formula & symmetry & system & theory & result \\
\hline
TcMn$_{4}$Os$_{3}$ & P-6m2 & double counting: fixed, kelvin: 600 & PBEsol+DMFT at 600 K with a fixed double counting, paramagnetic & energy gap from paramagnetic DMFT 0.0 eV; DFT+DMFT mass enhancement factor 2.10; linear specific-heat coefficient γ (DMFT, per f.u.) 41.2 mJ/(mol K²); largest PM-state long-lived site magnetic moment along one axis calculated with DMFT 1.30 μB; largest equal-time local moment along one axis in DMFT 2.51 μB \\
Ni$_{4}$Cd & I4/m & - & PBEsol+DMFT at 600 K with a fixed double counting, paramagnetic & energy gap from paramagnetic DMFT 0.0 eV; DFT+DMFT mass enhancement factor 2.03; linear specific-heat coefficient γ (DMFT, per f.u.) 54.4 mJ/(mol K²); largest equal-time local moment along one axis in DMFT 1.00 μB; largest PM-state long-lived site magnetic moment along one axis calculated with DMFT 0.25 μB \\
Cu$_{3}$MgAl$_{2}$O$_{6}$ & C2/m & u: 9.3, double counting: fixed, bands: pbesol, kelvin: 600 & PBEsol+DMFT at 600 K with U = 9.3 eV and a fixed double counting, paramagnetic & energy gap from paramagnetic DMFT 0.0 eV; DFT+DMFT mass enhancement factor 1.57; linear specific-heat coefficient γ (DMFT, per f.u.) 26.5 mJ/(mol K²); largest PM-state long-lived site magnetic moment along one axis calculated with DMFT 0.21 μB; largest equal-time local moment along one axis in DMFT 0.65 μB \\
V$_{3}$W$_{3}$Si$_{2}$ & R32 & - & PBEsol+DMFT at 600 K with a fixed double counting, paramagnetic & energy gap from paramagnetic DMFT 0.0 eV; DFT+DMFT mass enhancement factor 1.13; linear specific-heat coefficient γ (DMFT, per f.u.) 8.5 mJ/(mol K²); equal-time local moment from DMFT 1.806 μB; DMFT persistent local moment 0.11 μB \\